Simulation summary

The (101) face of orthorhombic V2Si (#62) (terminated by Si over V) was studied in r²SCAN, where its sphere-integrated magnetisation of the outermost vanadium atoms equals 0.91 Bohr magnetons. The (10-10) surface of Co3Si (P63/mmc) (ending in CoSi over 2 Co) was studied in r²SCAN, where its sphere-integrated magnetisation of the outermost cobalt atoms equals 2.03 Bohr magnetons.